- Ca2 K3 Np1 Se6 [C2/m, no. 12]: r2SCAN+rVV10 hole mass (along a) 2.1 m_e, hole mass (along b) 22 m_e
- Al1 Ir2 Zn1 [P4/mmm, no. 123]: PET-OMat-S (machine-learned potential) shear modulus (Hill average) 103.3 GPa, Young's modulus (Hill average) 266.4 GPa, elastic constant C11 335.1 GPa, elastic constant C12 151.4 GPa, elastic constant C13 154.6 GPa, elastic constant C33 308.4 GPa